## cubic ZrMoBe4 [F-43m, #216]
r2SCAN results
unit-cell volume: 282.2 Å³
number of formula units Z: 4

## orthorhombic CaHN [Ama2, #40]
SOGGA results
unit-cell volume (12 atoms): 128.5 Å³

## orthorhombic Pd3Cu2Au3 [Amm2, #38]
EAM (force field) results
unit-cell volume (Z = 2): 239.0 Å³
volume per atom: 14.93 Å³

## Ga3AlAsSb2P [Pm]
PBEsol results
unit-cell volume (8 atoms): 198.2 Å³
volume per atom: 24.77 Å³

## cubic Zr6AuIn [F4_132, #210]
r2SCAN results
unit-cell volume (64 atoms): 1382 Å³
volume per atom: 21.59 Å³

## monoclinic Zr3TaC2 [Pm, #6]
OFR2 results
unit-cell volume: 96.24 Å³
number of atoms in the cell: 6

## MgZn3Te4 [Pmm2]
MACE-MPA-0 (machine-learned potential) results
unit-cell volume: 248.2 Å³
number of formula units Z: 1

## tetragonal Mg3PtPd2 [P4/mmm, #123]
HSE06 results
unit-cell volume (Z = 1): 94.05 Å³